Simulation summary

Calculations on SiO<sub>2</sub> (I-42d) with r²SCAN yield a conventional cell volume (12 atoms) of 179.3 Å³ and a volume per atom of 14.94 Å³. Calculations on CsCl-type PdBe with r²SCAN yield a volume of the unit cell of 22.24 Å³ and a number of atoms in the cell of 2. With GGA-PBEsol, we obtain for the Ta-Nb-Mo compound Ta<sub>2</sub>NbMo<sub>3</sub> (P4/mmm) a unit-cell volume of 97.90 Å³ and a number of atoms in the cell of 6. With PET-OMAD-S (machine-learned potential), we obtain for In<sub>3</sub>SiSn<sub>4</sub> (Cmmm) (remark: doubtful) a unit cell volume of 394.7 Å³ and a number of formula units Z of 2. Calculations on HfZr<sub>2</sub>TiS<sub>4</sub>O<sub>4</sub> (C2) with r²SCAN yield a conventional cell volume of 435.9 Å³ and a number of formula units Z of 2. With MACE-MPA-0 (machine-learned potential), we obtain for NiSi<sub>2</sub>P<sub>3</sub> (Imm2) a cell volume of 206.1 Å³ and a number of formula units Z of 2. Calculations on InTe (Fm-3m) with GGA-PBEsol yield a unit cell volume (8 atoms) of 233.4 Å³. With r2SCAN+rVV10, we obtain for BiSeBr (P6<sub>3</sub>mc) a unit-cell volume (6 atoms) of 189.7 Å³.